Calculated properties

With DFT (PBEsol), we obtain for ZrSiO4 (F-43m) a cell volume V (24 atoms) of 560.7 Å³ and a volume per atom of 23.36 Å³.